Simulation summary

Q: What does r²SCAN give for BaGe6N8 (space group Imm2, no. 44)?
A: The conventional cell volume is 415.2 Å³ and the number of atoms in the cell is 30.

Q: What does r2SCAN+D3(BJ)+SOC give for InGaSb2 (space group P-4m2, no. 115)?
A: The volume of the conventional unit cell is 251.9 Å³ and the number of formula units Z is 2.